Simulation summary

When In3Ga4BAs8 (space group P3m1) is calculated with GFN1-xTB (tight binding), the unit cell volume (16 atoms) is 372.3 Å³ and the volume per atom is 23.27 Å³.
When 1T-TaTe2 (space group P-3m1) is calculated with rev-vdW-DF2, the cell volume V (3 atoms) is 80.47 Å³ and the volume per atom is 26.82 Å³.
When Pt is calculated with DFT-LDA, the unit-cell volume is 58.85 Å³ and the number of atoms in the cell is 4.
We ran vdW-DF3-opt2 on Cd2Zn2SeTe3 (space group P3m1) and found that its cell volume is 242.9 Å³, its number of formula units Z is 1 and its volume per atom is 30.37 Å³.
We ran HSE06+D3(BJ) on In6TeS5 (space group Cm) and found that its unit cell volume (24 atoms) is 648.8 Å³ and its volume per atom is 27.03 Å³.
When CsRbPdSi2 (space group P3m1) is calculated with DFT-LDA, the volume of the conventional unit cell (5 atoms) is 197.2 Å³.
When SmCrO3 (space group Pnma) is calculated with DFT (PBEsol), the conventional cell volume is 220.4 Å³ and the number of atoms in the cell is 20.
When wurtzite-stannite Ag2HgSnSe4 is calculated with DFT (PBEsol), the volume of the unit cell (Z = 2) is 437.8 Å³ and the volume per atom is 27.36 Å³.